- Mg₅Au (space group Cmcm, orthorhombic): r²SCAN small-sphere absorption in water over the 400–700 nm range 8.9 μm²/μm³, small-sphere absorption in water over the 700–1350 nm range 1.6 μm²/μm³
- Hf₃Co₂Pd (space group P4/mmm, tetragonal): r²SCAN magnetization M 0.00 Bohr magnetons per atom
- TcF6 (space group R-3), at 4 GPa: v2-sregTM DOS near EF (about ±0.2 eV) 1.490 states/eV per atom
- Ca₃USc₂As₆ (space group C2/m, monoclinic): r²SCAN average Bader volume of Ca 14.0 Å^3, average Bader volume of U 19.8 Å^3, average Bader volume of Sc 11.5 Å^3, average Bader volume of As 33.6 Å^3
- SrZnNpO₅ (space group C2/c, monoclinic): r²SCAN Np-projected spin moment magnitude from a calculation with spin-orbit coupling 0.92 μB
- CaF2 (space group Fm-3m), Li on Ca's site, in the growth that favours it most: r2SCAN with HSE06 band edges defect formation energy at the valence band maximum (q = +2) 2.44 eV, defect formation energy at the valence band maximum (q = +1) 1.99 eV, defect formation energy at the valence band maximum (q = 0) 2.48 eV, defect formation energy at the valence band maximum (q = -1) 3.96 eV
- ordered Ga₀.₂₅Al₀.₇₅P (space group P-43m, cubic): r2SCAN + SOC thermoelectric power of the undoped crystal at 900 K -91 μV/K
- Ti₃CSe (space group Cmcm, orthorhombic): r²SCAN formation energy per atom -1.02 eV/atom
- Pt3Ni2Cd (space group P4/mmm): vdW-DF-C09 (remark: doubtful: it includes the strain energy of another functional's geometry) formation energy per atom -0.15 eV/atom
- SnIrSe (space group P2₁/c, monoclinic), at T = 300 K: r²SCAN lattice thermal conductivity along the a axis within a single 100 nm grain 6.5 W/(m·K), intragranular κ_lat along the b axis (grain size 100 nm) 6.7 W/(m·K), lattice contribution to the thermal conductivity along c within one grain of size 100 nm 6.3 W/(m·K)
- Sr2Pt4GaAl3 (space group P-4m2): r²SCAN formation energy per atom -1.03 eV/atom
- Ga₃O₃(PO₄) (space group R3m, rhombohedral), at T = 600 K: r²SCAN lattice thermal conductivity along the a axis within a single 100 nm grain 2.6 W/(m·K), intragranular κ_lat along the b axis (grain size 100 nm) 2.6 W/(m·K), lattice contribution to the thermal conductivity along c within one grain of size 100 nm 2.3 W/(m·K)
- TlCdGaF6 (space group Imma): r²SCAN effective mass of electrons 1.00 m0
- Mg4IrCu (space group P4/mmm): r²SCAN atomic volume 17.0 A^3/atom
- rock-salt BaO, (2 1 0) slab, terminated by BaO over BaO, from the bulk band edges: HSE E_vac − E_CBM 0.39 eV; vs experiment: BaO (Fm-3m): surface electron affinity 0.57 eV
- HfTi₂NiPd₃As₄ (space group Pm, monoclinic): r²SCAN ρ × λ (worst axis) 231 ×10⁻¹⁶ Ω m²
- Sr₂YRuO₆ (space group P4/mmm, tetragonal): SevenNet-0 (machine-learned potential) elastic stiffness constant C11 225.6 GPa, elastic stiffness constant C12 58.95 GPa, elastic stiffness constant C13 60.90 GPa, elastic stiffness constant C33 251.2 GPa, elastic stiffness constant C44 -126.4 GPa
- LaNi2Cu9 (space group I41/amd): r²SCAN electric field gradient Vzz at La 3.79 ×10²¹ V/m², quadrupole asymmetry parameter for lanthanum 0.00, absolute value of the nuclear quadrupole coupling constant of lanthanum 18.9 MHz, frequency of the uppermost La NQR line 4.04 MHz, electric field gradient Vzz at Ni 1.96 ×10²¹ V/m², quadrupole asymmetry parameter for nickel 0.79
- LaSc2MgAu4 (space group R-3m): r²SCAN occupation n_5d per Au atom 9.6, centroid of the occupied Au 5d PDOS (EF = 0) -5.12 eV
- GdCu₂ScO₂Se₂ (space group P4mm, tetragonal): r2SCAN shifted to the HSE06 gap zero-frequency electronic refractive index 2.71, electronic contribution to the dielectric constant 7.36, 589 nm refractive index 2.97, long-wavelength birefringence 0.063, optical anisotropy Δn (589 nm) 0.130, direct absorption onset at α = 1 μm⁻¹ 2.43 eV
- La6PtIn3 (space group Pnnm): r²SCAN atomic volume 31.9 A^3/atom
- Ca2VWO6 (space group C2/m): HSE size of the largest magnetic moment inside any vanadium atomic sphere 1.98 μB
- Nb₁₄PtSn (space group Cmmm, orthorhombic): r²SCAN occupation n_5p per Sn atom 2.9, centroid of the occupied Sn 5p PDOS (EF = 0) -3.33 eV
- Mn₂MoAl (space group P4/mmm, tetragonal): r²SCAN electric field gradient Vzz at Mn -0.86 ×10²¹ V/m², quadrupole asymmetry parameter for manganese 0.00, absolute value of the nuclear quadrupole coupling constant of manganese 6.86 MHz, frequency of the uppermost Mn NQR line 2.06 MHz, electric field gradient Vzz at Mo 3.82 ×10²¹ V/m², quadrupole asymmetry parameter for molybdenum 0.00
- SnTaO₃ (space group C2, monoclinic), (100)-plane biaxial strain: -0.8%: GGA-PBEsol total energy per atom referenced to zero strain 0.974 meV/atom, half-trace of the in-plane stress tensor (compression negative) -0.957 GPa
- Ti₃NbCu₂ (space group P4/mmm, tetragonal), constrained to the Ti₃NbPd₂ lattice: HSEsol (remark: doubtful: the cell isn't fully relaxed) DOS near EF (about ±0.2 eV) 0.722 states/eV per atom, spin polarization ratio near the Fermi energy -12.90 %, highest spin magnetic moment among all atomic sites 1.180 μB
- Mg₅NbO₆ (space group C2/m, monoclinic): r²SCAN (remark: doubtful: a missing or small moment may come from starting with too little spin, or none) min. optical phonon freq. at Γ (imag. as negative) 130.3 cm^-1
- Ca₂Pd₃AuSi₄ (space group P-4m2, tetragonal): r²SCAN density of states at the Fermi level with spin-orbit coupling 0.45 per eV per atom
- delta-AuSn: r²SCAN magnetization M 0.00 Bohr magnetons per atom
- Rb₂NaTlF₆ (space group Fm-3m, cubic), thallium-site lead, 1 out of 4: HSE12s computed energy separation between the highest filled and lowest empty states 1.516 eV, M_tot per cell 1 μB, highest spin magnetic moment among all atomic sites 0.266 μB
- AgMgGaTe3 (space group Cm): r²SCAN lattice thermal conductivity along the most conductive direction at 300 K (BTE, r2SCAN) 2.69 W/(m·K)
- Ti₂TaNbC₄ (space group P4mm, tetragonal), (1 1 0) slab, 4.4 Å slab: MACE-MPA-0 (machine-learned potential) specific surface energy 2.08 J/m²